compound  space group  case  theory  remark  result  observed
LaGd4Y3O8Te2F4  Amm2  -  r2SCAN meta-GGA  the magnetic order is undecided  maximum local magnetic moment 6.86 μ_B; spontaneous magnetization 0.00 T; magnetic energy difference ΔE = E_other − EFM (lowest-energy other order) -3 meV per magnetic atom  -
W3MnB3  Cmcm  -  r2SCAN+DMFT at 600 K with a fixed double counting, paramagnetic  -  Eg (DMFT, paramagnetic) 0.0 eV; largest equal-time local moment along one axis in DMFT 1.98 μ_B; maximum single-axis long-lived local moment of the paramagnetic phase from DMFT 0.70 μ_B  -
GaAlBP3  P3m1  +1.5% biaxial strain in the (0001) plane, other dimensions held  evGW0@r2SCAN  -  calculated energy band gap 2.0 eV  -
pentacopper silicide (Cu5Si)  Cmmm  -  r2SCAN meta-GGA  -  unscreened free-carrier plasma energy ħω_p 7.87 eV; lowest unscreened intraband plasma energy over electric-field directions 7.51 eV; Q_LSP (−ε′/ε″) at 633 nm 1.6; opaque-surface solar absorptance α_sol 24 %; visible transmittance T_vis at a film thickness of 10 nm 42 %; ⟨ε2^inter⟩ (800–2500 nm) 25  -
ScZn3P3  P6_3/mmc  -  r2SCAN meta-GGA  -  formation energy relative to the convex hull 16 meV/atom; cohesive energy 3.32 eV/atom; D_calc 4.33 g/cc  -
NaTi2O2(AsO4)  C2/c  -  r2SCAN meta-GGA  -  formation energy relative to the convex hull 72 meV/atom; cohesive energy 5.61 eV/atom; D_calc 3.44 g/cc  -
Ca3Al2As4  C2/c  Al_{As} center, site 8f at 0.11 0.33 0.48  DD-RSH-CAM  -  charge-state transition level (-1/-2) referenced to the VBM 1.26 eV; charge-state transition level (-1/-2) under the CBM 0.60 eV  -
Mg2Ir3PdSi4  P-4m2  -  r2SCAN meta-GGA  -  incompressibility 170 GPa  -
ScRhSn2  Cmcm  -  r2SCAN meta-GGA  -  incompressibility 107 GPa  -
Li4Ca2MgSi2N6  C2/m  Cu on Mg's site  r2SCAN with HSE06 band edges  -  300 K emission peak width (FWHM) for capture of a VBM hole by the -1 charge state 0.61 eV  -
orthorhombic copper germanate  Pmma  -  r2SCAN+rVV10 shifted to the HSE06 gap  -  static index of refraction (electronic only) 1.89; optical permittivity ε_opt 3.57; optical constant n at 589 nm 1.94; Δn(λ → ∞) 0.156; birefringence (λ = 589 nm) 0.182; Abbe number 24  electronic permittivity 3 (along y, axis labelled y in source)
TiFe2Al5  I4/mmm  -  DFT (PBEsol)  doubtful: it relaxed to a cell whose proportions differ from the given one's by over 8%  C13 113.2 GPa; C33 152.4 GPa; C44 101.0 GPa; maximum local spin moment 0.678 μ_B; Poisson's ratio (Voigt–Reuss–Hill average) 0.270; aggregate compressional wave velocity VP 7.166 km s⁻¹  -
Ni2Rh2Zn  C2/m  -  r2SCAN meta-GGA  -  plasma frequency ωp 3.97 eV; vF,rms 3.08 ×10⁵ m/s; ρ0λ product 12.3 ×10⁻¹⁶ Ω m²; lowest Drude plasma frequency 3.11 eV; highest plasma frequency ωp in any direction 4.82 eV; figure of merit ρλ along the optimal transport axis 9.80 ×10⁻¹⁶ Ω m²  -
Ag5Al7  Pmm2  -  r2SCAN meta-GGA  -  silver 4d density of states at the Fermi energy per eV per silver atom 0.060; aluminum 3p density of states at the Fermi energy per eV per aluminum atom 0.27  -
In2MoO6  P4_2/mnm  N_{O} center, site 8j at 0.31 0.31 0.35  r2SCAN with HSE06 band edges  -  ZPL (h⁺ capture at q = -1) 1.33 eV; reorganization energy for hole capture by the q = -1 defect 0.71 eV; average phonon energy for hole capture in charge state -1 27 meV; lower bound on the electron–phonon coupling strength (Huang–Rhys S) for hole capture at defect charge -1 26.4; classical barrier for nonradiative hole capture in charge state -1 0.14 eV; peak photon energy emitted if hole capture by the -1 charge state is radiative 0.62 eV  -
Ca3Au4Zn2  C2/m  -  r2SCAN meta-GGA  -  N(EF) with SOC 0.45 per eV per atom  -
Zn3MnS4  I-42m  -  r2SCAN+rVV10  -  V/N 20 Å^3/atom  -
CaBiGaB2O7  Cmm2  -  r2SCAN meta-GGA  signs depend on the cell's orientation  ionic Pockels tensor component r51^ion -5.16 pm/V; ionic Pockels tensor component r13^ion -2.21 pm/V; ionic Pockels tensor component r42^ion 0.79 pm/V; ionic Pockels tensor component r23^ion 0.53 pm/V; ionic Pockels tensor component r33^ion -0.33 pm/V  -
Dy2Ge2O7  Fd-3m  -  r2SCAN meta-GGA  -  incompressibility 221 GPa  -
2H-BaNiO3  P63/mmc  -2% uniaxial strain along [0001]  HISS+SOC  -  lowest zone-centre optic mode frequency (negative when imaginary) 45.16 1/cm  -
YIr2Ga3  Cmcm  -  r2SCAN meta-GGA  -  maximum ρλ over the transport axes 19.6 ×10⁻¹⁶ Ω m²  -
La4Cu4O4Se3S  P4mm  -  GW (G0W0 from r2SCAN)  -  QP renormalization factor Z_VBM 0.74; Z_CBM 0.80  -
ordered Rb0.5Li0.5O  P6_3/mmc  -  SevenNet-0 (machine-learned potential)  -  lowest zone-centre optic mode frequency (negative when imaginary) 47.94 1/cm  -
Fd-3m TiW(110) [bcc (110)] on Cmc21 HfGeTe4(010)  -  -  r2SCAN+rVV10 with HSE06 band edges  this method failed a lab check: a barrier's change between two metals on one substrate  Schottky barrier to the conduction band 0.30 eV; Schottky barrier to the valence band 0.35 eV  -